Calculated properties

Formula  Space group  Method  Result  measured
Cs2MoSe4  Pnma  r2SCAN+rVV10  energy above hull 0.0 meV/atom; cohesive energy 3.66 eV/atom; density 4.49 g/cm³  -
(H3O)Cl·H2O  P21/c  r2SCAN+rVV10  energy above hull 2 meV/atom; cohesive energy 3.35 eV/atom; density 1.59 g/cm³  density = 1.46 g/cm³ (solid)
FrLuF4  C2/c  r²SCAN  energy above hull 72 meV/atom; density 5.92 g/cm³; formation energy with spin-orbit coupling -3.825 eV/atom  -
FeNpO4  P21/c  r2SCAN+U  energy above hull 92 meV/atom; density 7.65 g/cm³; formation energy with spin-orbit coupling -2.656 eV/atom  -
Li2Mo4O13 (lithium tetramolybdate)  P-1  r²SCAN  energy above hull 9 meV/atom; cohesive energy 5.45 eV/atom; density 4.01 g/cm³  -
BiZnCrO5  P21/c  r2SCAN+U  energy above hull 80 meV/atom; density 6.11 g/cm³; formation energy with spin-orbit coupling -1.583 eV/atom  -
Na3Bi2VSe6  C2/m  r2SCAN+rVV10  energy above hull 26 meV/atom; cohesive energy 3.40 eV/atom; density 5.70 g/cm³; formation energy with spin-orbit coupling -0.879 eV/atom  -
NpO2Cl  P21/m  r2SCAN+rVV10  energy above hull 36 meV/atom; cohesive energy 5.85 eV/atom; density 6.75 g/cm³; formation energy with spin-orbit coupling -2.906 eV/atom  -